DFT results

With PET-OMAD-S (machine-learned potential), we obtain for NaZnF3 (Pm-3m) a longitudinal wave velocity of the polycrystalline aggregate of 5.702 km s⁻¹, a transverse sound velocity vt of the polycrystalline aggregate of 2.871 km s⁻¹ and a θD^el of 410.5 K.
With MACE-MPA-0 (machine-learned potential), we obtain for B2 RuGa (Pm-3m) a longitudinal wave velocity of the polycrystalline aggregate of 5.494 km s⁻¹, a transverse sound velocity vt of the polycrystalline aggregate of 2.934 km s⁻¹ and a θD^el of 404.6 K.
With PET-OMAD-S (machine-learned potential), we obtain for LuTl3 (Pm-3m, No. 221) a longitudinal wave velocity of the polycrystalline aggregate of 2.111 km s⁻¹, a transverse sound velocity vt of the polycrystalline aggregate of 0.848 km s⁻¹ and a θD^el of 97.44 K.
Calculations on BaSrCl4 (P4/mmm) with PBEsol yield a longitudinal wave velocity of the polycrystalline aggregate of 3.963 km s⁻¹, a transverse sound velocity vt of the polycrystalline aggregate of 1.995 km s⁻¹ and a θD^el of 215.6 K.
With PET-OMat-S (machine-learned potential), we obtain for AgCuPt (F-43m) a longitudinal wave velocity of the polycrystalline aggregate of 3.511 km s⁻¹, a transverse sound velocity vt of the polycrystalline aggregate of 1.334 km s⁻¹ and a θD^el of 175.1 K.
Calculations on W3Ni (Pm-3m, No. 221) with MACE-MPA-0 (machine-learned potential) yield a longitudinal wave velocity of the polycrystalline aggregate of 4.716 km s⁻¹, a transverse sound velocity vt of the polycrystalline aggregate of 2.073 km s⁻¹ and a θD^el of 285.0 K.
Calculations on ordered Ge0.5Si0.5C (P-4m2, No. 115) (uniaxially strained by -0.5% along [001]) with PBEsol yield a longitudinal wave velocity of the polycrystalline aggregate of 9.575 km s⁻¹, a transverse sound velocity vt of the polycrystalline aggregate of 5.982 km s⁻¹ and a θD^el of 880.8 K.
With r2SCAN, we obtain for TiWTaAl (F-43m, No. 216) a longitudinal wave velocity of the polycrystalline aggregate of 4.910 km s⁻¹, a transverse sound velocity vt of the polycrystalline aggregate of 2.355 km s⁻¹ and a θD^el of 311.4 K.